{"formula": "SnGeO4", "sg": "No. 22", "xc": "revTPSS", "conventional cell volume (24 atoms) [Å³]": 297.4}
{"formula": "BaGe4", "sg": "No. 139", "xc": "PET-OMat-S (machine-learned potential)", "unit-cell volume (Z = 2) [Å³]": 251.8}
{"formula": "CaC2", "sg": "No. 139", "xc": "DFT (LDA)", "unit cell volume (6 atoms) [Å³]": 88.68}
{"formula": "Te4O9", "sg": "No. 148", "xc": "HSE06+D3", "cell volume (hexagonal axes, Z = 6) [Å³]": 1072}
{"formula": "alpha2-GaTi3", "xc": "PET-MAD-S 1.6 (machine-learned potential)", "unit cell volume [Å³]": 130.0, "number of formula units Z": 2, "volume per atom [Å³]": 16.25}
{"formula": "Sr2AuAs", "sg": "Fm-3m", "xc": "DFT-r2SCAN", "volume of the conventional unit cell [Å³]": 440.6, "number of atoms in the cell": 16}
{"formula": "HfF4", "sg": "C2/c", "xc": "DFT-r2SCAN", "volume of the unit cell (60 atoms) [Å³]": 722.4}
{"formula": "rutile HfO2", "sg": "P42/mnm", "xc": "DFT-PBEsol", "conventional cell volume (Z = 2) [Å³]": 74.02}